Q: What does r2SCAN+rVV10 with HSE06 band edges give for a tellurium self-interstitial in Zn3BeTe4 [I-42m, #121] (remark: further charges may be stable)?
A: The N_unpaired (q = +1) is 1, the N_unpaired (q = 0) is 0.00 and the N_unpaired (q = -2) is 0.00.

Q: What does r2SCAN with HSE06 band edges give for a substitutional lithium impurity at the magnesium site in MgAl2SiN4 [I-42m, #121] (remark: further charges may be stable)?
A: The N_unpaired (q = 0) is 1 and the N_unpaired (q = -1) is 0.00.

Q: What does r2SCAN with HSE06 band edges give for a substitutional vanadium impurity at the copper site in SrCuAs [P6_3/mmc, #194] (remark: further charges may be stable)?
A: The N_unpaired (q = 0) is 4.

Task: estimate the r2SCAN with HSE06 band edges result for a tellurium monovacancy in Cu2HgSiTe2S2 [C2, #5].
Answer: N_unpaired (q = 0) 0.00 and N_unpaired (q = -1) 1

Task: estimate the r2SCAN+rVV10 with HSE06 band edges result for Br on S's site in 1T-PtS2 [P-3m1].
Answer: N_unpaired (q = +1) 0.00 and N_unpaired (q = -1) 2

Task: estimate the r2SCAN+rVV10 with HSE06 band edges result for F on S's site in 3R-WS2 [R3m] (site 3a at 0 0 0.42).
Answer: N_unpaired (q = +1) 0.00, N_unpaired (q = 0) 1 and N_unpaired (q = -1) 0.00

Task: estimate the r2SCAN with HSE06 band edges result for a substitutional nitrogen impurity at the oxygen site in scheelite-type KTcO4.
Answer: N_unpaired (q = +3) 0.00, N_unpaired (q = +2) 1, N_unpaired (q = +1) 0.00, N_unpaired (q = 0) 1 and N_unpaired (q = -1) 0.00

Task: estimate the r2SCAN with HSE06 band edges result for S vacancy in BaCa2ZnS4 [Cmcm] (site 4a at 0 0 0) (remark: further charges may be stable; The perfect crystal gains by a distortion that a defect or a carrier set off in another calculation, so it is probably unstable at 0 K, and these numbers are for the undistorted form).
Answer: N_unpaired (q = +2) 0.00 and N_unpaired (q = +1) 1

Task: estimate the r2SCAN with HSE06 band edges result for a bismuth-on-strontium antisite in SrBiO2Br [Cmcm, #63] (remark: further charges may be stable).
Answer: N_unpaired (q = +1) 0.00 and N_unpaired (q = 0) 1

Task: estimate the r2SCAN with HSE06 band edges result for a substitutional magnesium impurity at the aluminum site in SrAl4O7 [C2/c, #15] (Wyckoff site 8f, x = 0.12, y = 0.44, z = 0.77).
Answer: N_unpaired (q = 0) 1 and N_unpaired (q = -1) 0.00

Q: What does r2SCAN with HSE06 band edges give for interstitial H in Ca(SCN)2 [C2/c]?
A: The N_unpaired (q = +1) is 0.00, the N_unpaired (q = 0) is 1 and the N_unpaired (q = -1) is 0.00.

Task: estimate the r2SCAN with HSE06 band edges result for O vacancy in AgInW2O8 [P2/c] (site 4g at 0.15 0.13 0.62).
Answer: N_unpaired (q = +2) 0.00, N_unpaired (q = +1) 1, N_unpaired (q = 0) 0.00 and N_unpaired (q = -1) 1

Q: What does r2SCAN with HSE06 band edges give for a tungsten-on-antimony antisite in WSb2O6 [P-1, #2] (crystallographic site 2i, (x, y, z) = (0.38, 0.92, 0.33)) (remark: further charges may be stable)?
A: The N_unpaired (q = +3) is 0.00 and the N_unpaired (q = +2) is 1.

Task: estimate the r2SCAN+rVV10 with HSE06 band edges result for a substitutional fluorine impurity at the oxygen site in C14H14BrNO5 [P2_1, #4] (2a position with (x, y, z) = (0.46, 0.91, 0.18)).
Answer: N_unpaired (q = +1) 0.00, N_unpaired (q = 0) 1 and N_unpaired (q = -1) 0.00

Q: What does r2SCAN with HSE06 band edges give for a substitutional lithium impurity at the strontium site in Sr2CaBN3 [P4/mmm, #123] (remark: further charges may be stable)?
A: The N_unpaired (q = 0) is 1 and the N_unpaired (q = -1) is 0.00.

Task: estimate the r2SCAN with HSE06 band edges result for a substitutional indium impurity at the cadmium site in Na3Cd2AsO6 [C2/m, #12] (remark: further charges may be stable).
Answer: N_unpaired (q = +1) 0.00 and N_unpaired (q = 0) 1